{"compound": "PbRe2O8", "space_group": "P31m", "method": "r²SCAN", "mean on-site force constant Φ_ii of Pb [N/m]": 70, "mean on-site force constant Φ_ii of Re [N/m]": 1252, "mean on-site force constant Φ_ii of O [N/m]": 300}